DFT results

crystal, space group, method, optical absorption per unit volume of a small spherical particle in water between 400 and 700 nm [μm²/μm³], optical absorption per unit volume of a small spherical particle in water between 700 and 1350 nm [μm²/μm³]
Bi2La4N2P, C2/m, r2SCAN+rVV10, 7.8, 7.4